First-principles data

| Compound | Symmetry | Case | Method | Remark | Result |
|---|---|---|---|---|---|
| MnSe4V | C2/m | - | r2SCAN+rVV10 | - | mean Bader charge (Mn) 1.12 e; mean Bader charge (V) 1.41 e; mean Bader charge (Se) -0.63 e |
| B5F3O7Sn | Cmc21 | - | r2SCAN | - | strongest infrared line 1003 cm-1; strongest infrared line's intensity 2857 km/mol; total infrared intensity 14705 km/mol; highest polar longitudinal frequency 1484 cm-1 |
| ZrIrSb | F-43m | - | PBEsol | - | hole mass (harmonic mean over directions) 0.361 m_e; shear modulus (Hill average) 75.05 GPa; Young's modulus (Hill average) 195.5 GPa; elastic constant C11 259.4 GPa; elastic constant C12 118.2 GPa |
| IIrNaO6 | P312 | - | r2SCAN shifted to the HSE06 gap | - | refractive index at 589 nm (across c) 2.27; refractive index at 589 nm (along c) 1.97 |
| Al5MoSc2 | I4mm | same cell size and shape as Sc2MoGa5 | PBEsol | - | density of states within about 0.2 eV of the Fermi level 0.479 states/eV per atom |
| CaPtSi3 | I4mm | - | r2SCAN + SOC | The undoped crystal's own electrons and holes change the coefficient by 10 μV/K or more up to 10²¹ per cm³ at 300 K, up to 10²¹ at 600 K and up to 10²¹ at 900 K, and the second set's often at heavier doping and lower temperature too. Those values, of which some even have their sign reversed, hang on the overlap, and on giving electrons and holes the same relaxation time | undoped Seebeck coefficient with scattering by density of states (300 K) -4 μV/K; undoped Seebeck coefficient with scattering by density of states (600 K) -5 μV/K; undoped Seebeck coefficient with scattering by density of states (900 K) -7 μV/K |
| hexagonal MoS2(0001) grown on cubic CdSe(110), coincidence cell 2 | - | - | r2SCAN+rVV10 with HSE06 band edges | - | valence offset (film less substrate) 0.425 eV; conduction offset (film less substrate) 0.481 eV |
| 56ZnO·30SiO2·14SnO2 glass | - | - | r2SCAN+rVV10 | a learned potential made the glass | electronic dielectric constant 3.31; static dielectric constant 9.87 |